DFT results

crystal, symmetry, system, functional, remark, result
IrNi3Si4, R3, "neutral V_Si (next to 2 Ir, 5 Ni and 6 Si), 32-atom cell, from the pure elements", MACE-MPA-0 (machine-learned potential), -, formation energy 0.29 eV
CuZnGaSe3, Cm, "Ga on Zn's site, in the growth that favours it most", r²SCAN with HSE06 band edges, -, formation energy with Fermi level at valence band top (charge +1) -0.31 eV; formation energy with Fermi level at valence band top (charge 0) 0.87 eV; formation energy with Fermi level at valence band top (charge -1) 2.85 eV
Al17O21N3, P1, "Fe_Al, site 1a at 0.0 1.0 0.51", HSE06 hybrid DFT, -, transition level above valence band (0/-1) 2.26 eV; transition level below conduction band (0/-1) 3.61 eV; transition level above valence band (-1/-2) 5.71 eV; transition level below conduction band (-1/-2) 0.16 eV
Ta2MoFe, P4/mmm, -, r2SCAN meta-GGA, -, density of states within about 0.4 eV of the Fermi level 0.687 states/eV per atom; spin polarisation near the Fermi level 11.13 %; largest spin moment on one atom 1.818 μB; orbital moment of the most magnetic element 0.075 μB
InTe, Fm-3m, -, r²SCAN+rVV10, -, rms displacement along one axis at 298 K (In) 0.131 Å; rms displacement along one axis at 298 K (Te) 0.121 Å
Sc2WMn3, C2/m, -, r2SCAN meta-GGA, -, plasma frequency 1.53 eV; rms Fermi velocity 1.24 ×10⁵ m/s; resistivity times mean free path 29.5 ×10⁻¹⁶ Ω m²; lowest plasma frequency 1.29 eV; highest plasma frequency 1.79 eV; resistivity times mean free path along best axis 23.4 ×10⁻¹⁶ Ω m²
safflorite (cobalt diarsenide), Pnnm, hole carriers, r²SCAN + SOC, "The undoped crystal's own electrons and holes change the coefficient by 10 μV/K or more up to 10²¹ per cm³ at 300 K, up to 10²¹ at 600 K and up to 10²¹ at 900 K, and the second set's often at heavier doping and lower temperature too. Those values, of which some even have their sign reversed, hang on the overlap, and on giving electrons and holes the same relaxation time. r2SCAN can close a real gap. HSE06 gives these bands no gap", Seebeck coefficient at 900 K (doping 1e+18 per cm³) -23 μV/K; Seebeck coefficient at 900 K (doping 1e+19 per cm³) -23 μV/K; Seebeck coefficient at 900 K (doping 1e+20 per cm³) -23 μV/K; Seebeck coefficient at 900 K (doping 1e+21 per cm³) -25 μV/K
TlPmSiS4, P2_1/m, -, r²SCAN+rVV10, 4f levels left out, calculated band gap 2.74 eV
ThAu2Cd, Fm-3m, (111) surface, r2SCAN meta-GGA, -, surface energy 1.08 J/m²
Rh(111)/SnO2(110) interface, -, -, r²SCAN+rVV10, -, spacing 1.68 Å
CrMnPt2, P4/mmm, -, r2SCAN meta-GGA, -, calculated band gap 0.00 eV
WNiRhPt, I-4m2, -, r2SCAN meta-GGA, "metallic, and in good metals electrons carry most of the heat", electronic thermal conductivity by Wiedemann Franz at 300 K 57 W/(m K); bulk over shear modulus 2.22; longitudinal sound speed 5.42 km/s; transverse sound speed 2.87 km/s; mean sound speed 3.21 km/s; Debye temperature 400 K; minimum lattice thermal conductivity 1.1 W/(m K)
K2Hf3OF12, R-3m, -, r2SCAN meta-GGA, -, rms displacement along one axis at 0 K (K) 0.065 Å; rms displacement along one axis at 0 K (Hf) 0.028 Å; rms displacement along one axis at 0 K (O) 0.051 Å; rms displacement along one axis at 0 K (F) 0.060 Å
Gd3(BO3)2F3, C2/c, -, r2SCAN meta-GGA, the magnetic order is undecided, largest atomic moment 6.89 μB; magnetisation 0.50 T; lead of parallel spins over the best other order 0.0 meV per magnetic atom
ordered CaSe0.2S0.8, C2/m, -, r2SCAN meta-GGA, -, calculated band gap 2.66 eV
Sr3Mg3SeTeS4, C2, -, HSE06 hybrid DFT, -, formation energy -1.73 eV per atom